We ran PBEsol on Mg4Pd2GaAl (space group P-6m2) and found that its volume of the unit cell is 142.2 Å³, its number of atoms in the cell is 8 and its volume per atom is 17.78 Å³.

We ran r²SCAN on hexagonal SrHgSn (space group No. 186) and found that its cell volume (6 atoms) is 175.6 Å³.

When KAlSb4 (space group Pnma) is calculated with r²SCAN, the unit cell volume is 810.2 Å³ and the number of formula units Z is 4.

We ran MACE-MPA-0 (machine-learned potential) on tetragonal Zn2PbSe4 (space group No. 82) and found that its unit-cell volume (Z = 2) is 382.2 Å³ and its volume per atom is 27.30 Å³.

We ran PET-MAD-S 1.6 (machine-learned potential) on Nb4AsP3 (space group P1) and found that its cell volume V is 262.0 Å³ and its number of formula units Z is 2.

We ran r²SCAN on orthorhombic LaAsS3 (space group No. 33) and found that its cell volume is 479.0 Å³ and its number of atoms in the cell is 20.

We ran r²SCAN on MgRh3 (space group Imm2) and found that its unit cell volume is 113.0 Å³ and its number of atoms in the cell is 8.

We ran MS-B86bl on trigonal NaInSnF6 (space group No. 149) and found that its unit cell volume (Z = 1) is 178.6 Å³.

When cubic W4O7 (space group No. 227) is calculated with r2SCAN+U, the volume of the conventional unit cell (88 atoms) is 970.6 Å³ and the volume per atom is 11.03 Å³.

We ran TM on orthorhombic TiVGe4 (space group No. 22) and found that its volume of the unit cell (24 atoms) is 354.8 Å³ and its volume per atom is 14.78 Å³.

We ran r2SCAN+rVV10 on tetragonal Y2BiO2 (space group No. 139) and found that its unit cell volume (10 atoms) is 199.6 Å³.

We ran PBE+D3(BJ) on orthorhombic SnSe2 (space group No. 72) and found that its cell volume V is 375.5 Å³ and its number of formula units Z is 4.

When Au2IrO3 (space group Pmn21) is calculated with r²SCAN, the unit cell volume is 1026 Å³ and the number of formula units Z is 12.

We ran r2SCAN+SOC on rhombohedral Li2TlAsI6 (space group No. 148) and found that its volume of the conventional unit cell (hexagonal axes, Z = 3) is 1136 Å³.

When hexagonal Zr2S (space group No. 194) is calculated with PET-MAD-S 1.6 (machine-learned potential), the volume of the unit cell is 122.6 Å³, the number of atoms in the cell is 6 and the volume per atom is 20.44 Å³.

When tetragonal In2GeS (space group No. 122) is calculated with HSE06, the unit cell volume is 445.9 Å³ and the number of atoms in the cell is 16.